PBE+U run on FeCuRb₂F₆ (I4/mmm, #139) finished: magnetic moment = 0.00 μB per formula unit
r2SCAN meta-GGA run on Am₂Al₂SiO₇ (P2₁, #4) finished: magnetic moment = 14.00 μB per formula unit
r2SCAN meta-GGA run on Al₂Ga₄O₉ (P3̄c1, #165) finished: magnetic moment = 0.00 μB per formula unit
WC run on PbRuBa₂S₆ (P4/mmm, #123) (remark: another spin order may be lower) finished: magnetic moment = 3.08 μB per formula unit
r²SCAN+D4 run on P₂Te₃ (R3̄m, #166) finished: magnetic moment = 0.00 μB per formula unit
r2SCAN meta-GGA run on ScVSi (P4/nmm) (remark: the magnetic order is undecided) finished: magnetic moment = 0.59 μB per formula unit
r²SCAN+U+rVV10 run on FeI₂ (iron diiodide) (C2/m, #12) finished: magnetic moment = 0.00 μB per formula unit
r²SCAN+rVV10 run on CsSm2CuS4 (Cmcm) (remark: 4f moments left out) finished: magnetic moment = 0.00 μB per formula unit
r2SCAN meta-GGA run on VCrAgO₅ (Pmn2₁, #31) (remark: another spin order may be lower) finished: magnetic moment = 2.0 μB per formula unit
r2SCAN meta-GGA run on AuNaTe (Pmma, #51) finished: magnetic moment = 0.00 μB per formula unit
r2SCAN meta-GGA run on MnVB₃ (Cmcm, #63) finished: magnetic moment = 0.00 μB per formula unit
TM run on CuMoFe2Pt4 (P4/mmm) (remark: another spin order may be lower) finished: magnetic moment = 6.91 μB per formula unit